DFT results

Calculations on monoclinic Cu<sub>2</sub>K<sub>2</sub>S<sub>4</sub>Th [C2/m, monoclinic] with r2SCAN yield a cell volume V of 416.9 Å³, a number of formula units Z of 2 and a volume per atom of 23.16 Å³.

Calculations on orthorhombic GeS [Pnma, orthorhombic] with rVV10 yield a cell volume V of 177.8 Å³ and a number of formula units Z of 4.

With PET-OMat-S (machine-learned potential), we obtain for orthorhombic AlBN<sub>2</sub> [Pmc2<sub>1</sub>, orthorhombic] a cell volume V of 65.47 Å³, a number of atoms in the cell of 8 and a volume per atom of 8.184 Å³.

Calculations on NdPa2O6 [P-3m1] with rev-vdW-DF2 yield a cell volume V (9 atoms) of 123.0 Å³.

Calculations on trigonal MgS<sub>4</sub>Sc<sub>2</sub> [P-3m1, trigonal] with r2SCAN yield a cell volume V (14 atoms) of 312.3 Å³.

With LDA, we obtain for orthorhombic Hf<sub>2</sub>PdSi<sub>2</sub> [Immm, orthorhombic] a cell volume V (Z = 2) of 159.0 Å³.

With r2SCAN, we obtain for tetragonal NiPtZn<sub>2</sub> [P4/mmm, tetragonal] a cell volume V of 51.52 Å³ and a number of formula units Z of 1.

With PBE, we obtain for rhombohedral Ag<sub>3</sub>Al<sub>2</sub>Cu<sub>3</sub> [R-3m, rhombohedral] a cell volume V (hexagonal axes) of 361.0 Å³, a number of formula units Z of 3 and a volume per atom of 15.04 Å³.

With r²SCAN+U, we obtain for monoclinic Li<sub>5</sub>Mn<sub>4</sub>O<sub>10</sub> [C2, monoclinic] a cell volume V of 335.5 Å³, a number of formula units Z of 2 and a volume per atom of 8.830 Å³.

Calculations on bcc Fe with PBEsol yield a cell volume V of 21.81 Å³ and a number of atoms in the cell of 2.

Calculations on alpha-OSn [P4/nmm, tetragonal] with vdW-DF-cx yield a cell volume V of 71.62 Å³, a number of formula units Z of 2 and a volume per atom of 17.90 Å³.

With optB88-vdW, we obtain for hexagonal IrNi<sub>2</sub> [P-6m2, hexagonal] a cell volume V (6 atoms) of 74.67 Å³.